Simulation summary

1. zinc blende mercuric oxide, temperature: 300: scattering in proportion to the density of states in r2SCAN with spin-orbit coupling Seebeck coefficient S at 300 K and zero doping for a scattering rate proportional to the density of states -275 μV K⁻¹